formula, space group, case, experiment, functional, result
BaPd(010) (Cmcm)/RuO2(110) (P42/mnm), -, -, -, r2SCAN+rVV10, separation work 2.11 J/m²; shortest film–substrate distance 2.56 angstrom; V_CPD -3.34 eV
ZnIrCa2, #160, -, -, r2SCAN+rVV10, per-atom electron population of the occupied Ir(5d) states 8.8; EF-referenced center of mass of the occupied Ir 5d partial DOS -2.14 eV; per-atom electron population of the occupied Zn(3d) states 10; EF-referenced center of mass of the occupied Zn 3d partial DOS -7.29 eV
CrNb4Mg3C8, #166, -, -, GGA-PBEsol, B0 221 GPa
HRhSe2, #31, -, -, GGA-PBEsol, calculated energy gap 0.00 eV
Ga10Os3Tm2, #127, 189Os Mössbauer effect, -, r²SCAN, mean IS (rel. to Ir-189 source) 0.69 mm/s
RbPO2F2, #62, -, -, r²SCAN, me* 0.55 m_e
Ge2H6O2S, Cmcm, "-2.25% uniaxial strain along [010], other dimensions held", -, rVV10, calculated energy gap 2.61 eV
NpRbTeSe, #160, -, -, r2SCAN+rVV10, volume 35.5 Å^3/atom
Na2CS3, #15, -, -, r²SCAN, E_hull 98 meV atom⁻¹; cohesive energy 3.70 eV per atom; D_calc 1.99 g/cm3
2H-NbTe2, P63/mmc, -, -, r2SCAN+rVV10, unscreened Drude plasma energy 1.53 eV; minimum unscreened plasma energy over polarizations 0.39 eV; position of the lowest plasmon resonance 18.42 eV; interband absorption edge 0.57 eV; total solar absorptance of an opaque surface 62 %; luminous transmittance T_lum for a 10 nm thin film 33 %
HgMn4S4Te, #8, -, -, GGA-PBEsol, formation enthalpy -0.26 eV per atom
VKCs2F6, #166, -, -, r2SCAN+U shifted to the HSE06 gap, zero-frequency electronic refractive index 1.51; ion-clamped dielectric constant 2.27; refractive index at 589 nm 1.51; Abbe number (νd) 82; threshold energy for direct absorption of 1 per micrometer 7.32 eV; calculated energy difference ΔE (absorption onset minus band gap) 3.65 eV
alpha-AlLi3H6, -, electrons as charge carriers, -, r2SCAN + SOC, (S²σ/τ)_max at T = 300 K 34 ×10¹⁰ W/(m K² s); (S²σ/τ)_max at T = 600 K 73 ×10¹⁰ W/(m K² s); (S²σ/τ)_max at T = 900 K 98 ×10¹⁰ W/(m K² s)
RhGe2, #12, -, -, r²SCAN, average net Bader charge per Rh atom -0.60 e; average net Bader charge per Ge atom 0.30 e
CrYF6, #12, -, -, r2SCAN+U+rVV10, average net Bader charge per Y atom 2.44 e; average net Bader charge per Cr atom 2.07 e; average net Bader charge per F atom -0.75 e
Ga2Ir4SrGe4, #121, -, -, r²SCAN, me* 0.66 m_e
YEuCl4, #15, -, -, r2SCAN+rVV10, magnetization 0.55 T; spin polarization P at the Fermi energy 31 %
FeSb2F12, #2, -, -, r2SCAN+U+rVV10, volume 13.0 Å^3/atom
orthorhombic Bi2SiO5, #36, -, -, r2SCAN+rVV10, formation enthalpy -2.05 eV per atom
weberite-type InMgNa2F7, -, -, -, r2SCAN + SOC, VB spin splitting 0.00 meV; spin-splitting parameter α of the valence band 0.00 eV Å; spin splitting ΔCB 0.00 meV; k-linear conduction-band spin-splitting coefficient 0.00 eV Å
Pd3Cu2Ag, P-3m1, -, -, HSE, volume 14.5 Å^3/atom
Sn2SrO3, #54, 119Sn Mössbauer effect, -, r2SCAN+rVV10, isomer shift (IS) at the Sn site relative to CaSnO3 or SnO2 2.68 mm/s; Sn Mössbauer ΔEQ 1.94 mm/s; Vzz(Sn) -23.0 ×10²¹ V/m²; EFG asymmetry parameter η at the Sn site 0.31
MnScCsBr6, #149, -, -, PET-OMat-S (machine-learned potential), shear modulus (VRH average) 5.38 GPa; E_Hill 14.14 GPa; second-order elastic constant C11 26.28 GPa; second-order elastic constant C12 10.83 GPa; second-order elastic constant C13 8.16 GPa; second-order elastic constant C33 13.74 GPa
La5Ge2Sb, #140, -, -, r²SCAN, size of the Sb NMR quadrupolar coupling CQ 9.30 MHz; highest ν_NQR(Sb) 2.79 MHz
PbHgNa2, #63, -, -, HSE, calculated electronic band gap Eg with SOC included 0.00 eV
polar orthorhombic ZrO2, -, -, "ZrO2 (phase not stated): longitudinal speed of sound = 7020 m/s, or 7.02 km/s (ceramic, sample density 5.70 g/cm3), transverse speed of sound = 3660 m/s (ceramic, sample density 5.70 g/cm3)", r²SCAN, ratio of bulk to shear moduli (K/G) 1.92; longitudinal wave speed cL 7.62 km/s; shear sound velocity 4.22 km/s; average speed of sound 4.70 km/s; θ_Debye 622 K; minimum lattice thermal conductivity κ_min 1.8 W/m·K
Al2SiO5, #12, -, Al2SiO5 (β): density = 3.25 g/cm³, r²SCAN, D_calc 3.69 g/cm3; E_compound − E_competing phases 209 meV atom⁻¹; cohesive energy 6.25 eV per atom
Zr4Ir2N, Fd-3m, "(100) surface, ending in 4 Zr over Zr", -, r²SCAN, vacuum work function 3.46 eV
LiNbO3-type ZnTiO3, R3c, electrons, -, HSE06 + SOC, Seebeck coefficient at 600 K and a carrier concentration of 1e+18 cm⁻³ -860 μV/K; Seebeck coefficient at 600 K and a carrier concentration of 1e+19 cm⁻³ -662 μV/K; Seebeck coefficient at 600 K and a carrier concentration of 1e+20 cm⁻³ -464 μV/K; Seebeck coefficient at 600 K and a carrier concentration of 1e+21 cm⁻³ -267 μV/K
Sc6SbP2S3, #12, -, -, r²SCAN, reflectivity (450 nm) 32 %; reflectivity (550 nm) 31 %; reflectivity (633 nm) 29 %; reflectivity (650 nm) 28 %
Ta2Sr2O7, #63, electrons as charge carriers, -, HSE06 + SOC, Seebeck coefficient at 900 K and a carrier concentration of 1e+18 cm⁻³ -648 μV/K; Seebeck coefficient at 900 K and a carrier concentration of 1e+19 cm⁻³ -450 μV/K; Seebeck coefficient at 900 K and a carrier concentration of 1e+20 cm⁻³ -257 μV/K; Seebeck coefficient at 900 K and a carrier concentration of 1e+21 cm⁻³ -110 μV/K
Ga2Ag2SeS3, #5, holes in the valence band, -, r2SCAN + SOC, (S²σ/τ)_max at T = 300 K 16 ×10¹⁰ W/(m K² s); (S²σ/τ)_max at T = 600 K 34 ×10¹⁰ W/(m K² s); (S²σ/τ)_max at T = 900 K 42 ×10¹⁰ W/(m K² s)